{"formula": "magnesium tin oxide (Mg₃Sn₂O₇)", "sg": "Cmc2₁", "xc": "r2SCAN", "electrons per atom (filled shells, Sn 5s)": 0.6, "band centre from the valence band top (filled shells, Sn 5s) [eV]": -6.14, "electrons per atom (filled shells, Sn 5p)": 0.9, "band centre from the valence band top (filled shells, Sn 5p) [eV]": -3.52, "electrons per atom (filled shells, O 2p)": 5.2, "band centre from the valence band top (filled shells, O 2p) [eV]": -1.78}
{"formula": "amorphous GeO2", "case": "Hf on Ge's site, mean over sites", "xc": "r2SCAN", "remark": "the same calculation in HSE06 failed its lab check; a learned potential made the glass", "transition level above valence band (+1/0) [eV]": 0.12}
{"formula": "Ba-Pd-In-Sn compound BaPdInSn₂", "sg": "I4mm", "xc": "r2SCAN", "states at the Fermi level per eV per atom of its element (Ba 5d)": 0.31, "states at the Fermi level per eV per atom of its element (Pd 4d)": 0.17, "states at the Fermi level per eV per atom of its element (In 5s)": 0.056, "states at the Fermi level per eV per atom of its element (In 5p)": 0.31, "states at the Fermi level per eV per atom of its element (Sn 5s)": 0.057, "states at the Fermi level per eV per atom of its element (Sn 5p)": 0.28}
{"formula": "BaGa", "sg": "P-1", "xc": "r2SCAN", "nearest neighbours (Ga–Ga) [Å]": 2.59, "nearest neighbours (Ba–Ga) [Å]": 3.39}
{"formula": "calcium magnesium telluride (Ca₄MgTe₅)", "sg": "R3̄m", "xc": "r2SCAN+rVV10", "rms displacement at 298 K (Ca, c) [Å]": 0.109, "rms displacement at 298 K (Ca, perpendicular to c) [Å]": 0.107, "rms displacement at 298 K (Mg, c) [Å]": 0.132, "rms displacement at 298 K (Mg, perpendicular to c) [Å]": 0.131, "rms displacement at 298 K (Te, c) [Å]": 0.099, "rms displacement at 298 K (Te, perpendicular to c) [Å]": 0.102}
{"formula": "Cs₂Pd(BrO₃)₆", "sg": "R3̄", "xc": "r2SCAN", "volume [Å³ per atom]": 17.2}
{"formula": "La-Ni-Cu compound LaNi₄Cu", "sg": "F4̄3m", "xc": "TM", "density of states within about 0.2 eV of the Fermi level [states/eV per atom]": 1.052}
{"formula": "scandium gallium nitride (ScGa₅N₆)", "sg": "Cm", "xc": "TM", "remark": "doubtful: the cell isn't fully relaxed", "electron effective mass [electron masses]": 0.20}
{"formula": "LaAlSi2", "sg": "P-3m1", "case": "neutral Si vacancy, site 2d at 1/3 2/3 0.01, Si-rich", "xc": "r2SCAN", "unrelaxed formation energy [eV]": 0.63}
{"formula": "Ti-Cr-Ga compound Ti₄CrGa₃", "sg": "I4/mmm", "xc": "r2SCAN", "permittivity at 633 nm (ε1)": 5.3, "permittivity at 633 nm (ε2)": 30}
{"formula": "Fe-Ni compound Fe₄Ni₅", "sg": "Immm", "xc": "r2SCAN", "log moment slope with log volume": 0.39, "hydrostatic bulk modulus [GPa]": 198}
{"formula": "Ni-Ir-Pt compound Ni₄IrPt₄", "sg": "I4/mmm", "xc": "r2SCAN", "sizes of spin moments (with spin-orbit coupling, Ni) [μB]": 0.92, "sizes of spin moments (with spin-orbit coupling, Ir) [μB]": 0.88, "sizes of spin moments (with spin-orbit coupling, Pt) [μB]": 0.34, "net spin moment (with spin-orbit coupling) [μB per formula unit]": 5.62}
{"formula": "Y-Pt-Ga compound YPt₃Ga₃", "sg": "R3̄", "xc": "r2SCAN", "unscreened plasma energy of free electrons [eV]": 2.95, "least unscreened plasma energy over polarisations [eV]": 2.78, "lowest plasmon [eV]": 13.66, "sunlight absorbed by an opaque piece [%]": 47, "daylight through a 10 nm film [%]": 21, "width of hyperbolic range [eV]": 0.00}
{"formula": "tantalum molybdenum nitride (Ta₂MoN₃)", "sg": "P6̄2m", "case": "neutral antisite tantalum on the molybdenum sublattice, cell size N_atoms = 36", "xc": "PBEsol+DMFT", "largest lasting moment of a d shell in the paramagnet [μB]": 0.288, "largest instantaneous moment of a d shell [μB]": 1.782}
{"formula": "Sr2GdUO6", "sg": "Fm-3m", "xc": "r2SCAN+U", "electron density of states mass [m_e]": 0.33, "effective density of conduction states at 300 K [per cm³]": 4.7e+18, "distance to the next conduction band of its spin [eV]": 0.48, "distance to the conduction bottom of the other spin [eV]": 0.05, "hole density of states mass [m_e]": 34, "effective density of valence states at 300 K [per cm³]": 5e+21}
{"formula": "C5H6N2NiO6", "sg": "P-1", "xc": "r2SCAN+U+rVV10", "computed band gap [eV]": 3.39}
{"formula": "Mg-Sc-Pd-In compound MgScPdIn", "sg": "F4̄3m", "xc": "HSE06", "computed band gap [eV]": 0.00}
{"formula": "C6H18Cl4CoN2", "sg": "P-1", "xc": "HSE06", "computed least direct gap [eV]": 4.77}
{"formula": "AlF3", "sg": "Pm-3m", "case": "(110) surface", "xc": "r2SCAN", "surface energy [J/m²]": 1.03}
{"formula": "barium bismuth oxide (BaBi₂O₄)", "sg": "C2/m", "case": "fluorine-on-oxygen substitution, 4i site at (0.34, 0, 0.58)", "xc": "r2SCAN+rVV10 with HSE06 band edges", "zero phonon line (hole capture at charge -1) [eV]": 3.09, "relaxation energy (hole capture at charge -1) [eV]": 0.63, "mean phonon energy (hole capture at charge -1) [meV]": 42, "lower bound on the Huang Rhys factor (hole capture at charge -1)": 14.9, "classical barrier to nonradiative capture (hole capture at charge -1) [eV]": 2.42, "emission peak if radiative (hole capture at charge -1) [eV]": 2.46}
{"formula": "lanthanum indium carbide (La₉In₃C₂)", "sg": "P3̄m1", "xc": "r2SCAN", "states at the Fermi level per eV per atom of its element (La 5d)": 0.66, "states at the Fermi level per eV per atom of its element (La 4f)": 0.056, "states at the Fermi level per eV per atom of its element (In 5s)": 0.002, "states at the Fermi level per eV per atom of its element (In 5p)": 0.18, "states at the Fermi level per eV per atom of its element (C 2p)": 0.048}
{"formula": "Mg₂OS", "sg": "Pmmn", "xc": "r2SCAN", "shear modulus [GPa]": 63.9, "Young's modulus [GPa]": 158, "Poisson ratio": 0.24, "density [g/cm³]": 2.90, "hydrostatic bulk modulus [GPa]": 98.7, "universal anisotropy index": 0.60}
{"formula": "Ba3Au2Ga4", "sg": "C2/m", "xc": "r2SCAN", "resistivity times mean free path along worst axis [×10⁻¹⁶ Ω m²]": 73.6}
{"formula": "bismuth manganese tungsten oxide (BiMnWO₆)", "sg": "Cc", "xc": "r2SCAN+U", "formation energy [eV per atom]": -1.93}
{"formula": "cesium silver zinc fluoride (Cs₃Ag₂ZnF₉)", "sg": "P4/mmm", "xc": "r2SCAN", "nearest neighbours (Zn–F) [Å]": 1.97, "nearest neighbours (Ag–F) [Å]": 2.16, "nearest neighbours (Cs–F) [Å]": 3.03}
{"formula": "α-Ga₂O₃(0001) with a ScZn overlayer", "xc": "r2SCAN", "interface energy [J/m²]": -5.06}
{"formula": "CuAu-I ordered InGaAs₂", "case": "complex formed by a silicon-on-indium substitution and an indium vacancy, atomically ordered alloy", "xc": "HSE06", "remark": "shallow levels aren't counted", "highest stable charge [e]": 0, "lowest stable charge [e]": -2}
{"formula": "Sc-Rh-Au compound ScRhAu₂", "sg": "I4̄m2", "case": "(100) facet, 4.0 Å thick film", "xc": "r2SCAN", "mean distance to the nearest neighbour [Å]": 2.666, "distance between the film's outermost nuclei [Å]": 3.563, "shortest distance between two atoms [Å]": 2.622}
{"formula": "Mn3Al2Si", "sg": "Cmmm", "xc": "r2SCAN", "remark": "doubtful: it relaxed to a cell whose proportions differ from the given one's by over 8%", "magnetic moment [μB per atom]": 1.25}
{"formula": "MgGe₂VO₆", "sg": "P2₁/c", "xc": "r2SCAN+U", "volume [Å³ per atom]": 11.6}
{"formula": "scandium hafnium nitride (Sc₄HfN₄)", "sg": "R3̄m", "xc": "r2SCAN", "resistivity rise at 300 K [% per K]": 0.47, "resistivity at 77 K [μΩ cm]": 1.5, "resistivity of 8nm wire along best of three axes at 300 K [μΩ cm]": 33, "current weighted mean free path at 300 K [nm]": 6.4, "Drude lifetime at 300 K [fs]": 13, "electronic thermal conductivity by Wiedemann Franz at 300 K [W/(m K)]": 26}
{"formula": "ScTi2GeN2", "sg": "P63/mmc", "xc": "r2SCAN", "density [g/cm³]": 5.45, "energy above competing phases [meV/atom]": 37, "cohesive energy [eV/atom]": 6.05, "states at Fermi level [per eV per atom]": 0.40}